Computed values

| Compound | Symmetry | Theory | Remark | Magnetic moment [μB per formula unit] |
|---|---|---|---|---|
| MnUO4 | Cmmm | r2SCAN+U | - | 5.00 |
| HfW2GaC2 | P6_3/mmc | r²SCAN | - | 0.00 |
| HfCoPdIn | P4/nmm | LDA | doubtful; another spin order may be lower | 0.62 |
| Li3TiCl6 | C2/m | r²SCAN | - | 0.00 |
| Na3AgS2 | Ibam | r2SCAN+rVV10 | - | 0.00 |
| KNaGdNbO5 | P4/nmm | r²SCAN | the magnetic order is undecided | 7.00 |
| Ba6Ga3O | Cmc2_1 | r²SCAN | - | 0.95 |
| TiTaS4 | P2/m | r2SCAN+rVV10 | - | 0.00 |
| Ba4ZnCuO6 | C2/m | LMBJ | another spin order may be lower | 1.00 |
| Sc4PtGe3 | Pmm2 | r²SCAN | - | 0.00 |
| RaSrAt4 | P2_1/m | r2SCAN+rVV10 | - | 0.00 |
| Ca2PdV2O8 | P2_1/c | r2SCAN+rVV10 | - | 0.00 |
| V3Cr2C2N3 | R3m | LDA | another spin order may be lower | 4.26 |
| CuIn5Se8 | P-42m | r2SCAN+rVV10 | - | 0.00 |
| Mg3Pd4As4 | P-43m | r²SCAN | - | 0.00 |
| Co2Ni6Pt | C2/m | r²SCAN | - | 8.61 |